1. PdSCl2 (P-1): r2SCAN+rVV10 total spin moment 0.00 μB/formula unit
2. ZrSeF2 (P4/nmm): r2SCAN+rVV10 total spin moment 0.00 μB/formula unit
3. Pb2RuGeO6 (I4/m): RPBE (remark: another spin order may be lower) total spin moment 2.00 μB/formula unit
4. BaSrInSbO6 (F-43m): DFT (r2SCAN) total spin moment 0.00 μB/formula unit
5. Li3Cu4NiO8 (C2/m): r2SCAN+U total spin moment 0.00 μB/formula unit
6. BaMg2Bi2 intermetallic (P-3m1): r2SCANh total spin moment 0.00 μB/formula unit
7. AuGaO2 (I41/a): r2SCAN+rVV10 total spin moment 0.00 μB/formula unit
8. Nb2Se (niobium selenide) (P4/nmm): optB86b-vdW total spin moment 0.00 μB/formula unit
9. FeMnO3 (P21/m): AM05 (remark: another spin order may be lower) total spin moment 7.00 μB/formula unit
10. Zn2(AsO4)(OH) (Pnnm): r2SCAN+rVV10 total spin moment 0.00 μB/formula unit
11. ZrVN2 (zirconium vanadium nitride) (P-3m1): DFT (r2SCAN) (remark: another spin order may be lower) total spin moment 1.42 μB/formula unit
12. FeCoMnNi intermetallic (Pmmm): DFT-LDA (remark: another spin order may be lower) total spin moment 3.86 μB/formula unit
13. ThSn3N (thorium tin nitride) (R-3m): DFT (r2SCAN) total spin moment 0.00 μB/formula unit
14. Ti2Mn2FeSn intermetallic (P-3m1): DFT (r2SCAN) total spin moment 5.71 μB/formula unit
15. TiReO4 (titanium rhenium oxide) (P2/c): r2SCAN+rVV10 total spin moment 0.00 μB/formula unit
16. CrPtSe4 (chromium platinum selenide) (P-3m1): r2SCAN+rVV10 (remark: another spin order may be lower) total spin moment 2.47 μB/formula unit